DFT results

antifluorite Li₂S by DFT-PBE => Voigt–Reuss–Hill shear modulus 33.06 GPa, Young's modulus (Voigt–Reuss–Hill average) 78.04 GPa, elastic stiffness coefficient c11 84.19 GPa, elastic stiffness coefficient c12 18.89 GPa, elastic stiffness coefficient c44 33.34 GPa
In₂S₃ [Cc] by DFT-PBEsol => Voigt–Reuss–Hill shear modulus 12.99 GPa, Young's modulus (Voigt–Reuss–Hill average) 32.88 GPa, Poisson's ratio (Voigt–Reuss–Hill average) 0.265, polycrystalline longitudinal elastic wave velocity v_l 3.089 km s⁻¹, aggregate shear-wave velocity V_S 1.746 km s⁻¹, elastic-constant Debye temperature T_D 196.7 K